Simulation summary

crystal  symmetry  method  result
Zn2PN3  #36  HSE06+D3  cell volume V (Z = 4) 245.3 Å³
Mg4AuIn  #97  DFT (PBEsol)  cell volume V (12 atoms) 258.3 Å³; volume per atom 21.52 Å³
Sr4PbO6  #167  r2SCANh  cell volume V (hexagonal axes, 66 atoms) 1051 Å³; volume per atom 15.92 Å³
Cu3GeO5  P-1  DFT (r2SCAN)  cell volume V (Z = 2) 197.1 Å³
cubic δ-bismuth sesquioxide  -  PET-OMat-S (machine-learned potential)  cell volume V 174.4 Å³; number of atoms in the cell 10
Cu4SnPbTe6  Cm  DFT (r2SCAN)  cell volume V 701.8 Å³; number of formula units Z 2
MgZn2WN4  I-42m  DFT (PBEsol)  cell volume V 197.0 Å³; number of formula units Z 2
Ca5ZnPb3  P63/mcm  DFT (r2SCAN)  cell volume V 534.5 Å³; number of formula units Z 2